Computed values

Within HSE06, a complex of an interstitial H atom and P at the Si position (H(i)–P(Si)) in low quartz (SiO2) (remark: P_Si–H_i(+2) is lower with its parts further apart) is found to have a transition level (2+/0) above E_v of 3.20 eV. Bi2Sn3Se6 (R-3m) was studied in r2SCAN+rVV10, where its second-order elastic constant C11 equals 88.3 GPa, its second-order elastic constant C12 equals 25.0 GPa, its second-order elastic constant C13 equals 27.1 GPa, its second-order elastic constant C33 equals 50.0 GPa, its second-order elastic constant C44 equals 28.9 GPa and its second-order elastic constant C14 equals -13.8 GPa.